Simulation summary

orthorhombic BaZnP$_{14}$ (Pnma) by HSE -> calculated band gap with spin-orbit coupling 1.80 eV